## TiOF2 (Pm)
HSE06 results
cell volume (12 atoms): 167.8 Å³
volume per atom: 13.98 Å³

## La2Co2Cl (P-6m2)
r2SCAN results
cell volume: 118.9 Å³
number of atoms in the cell: 5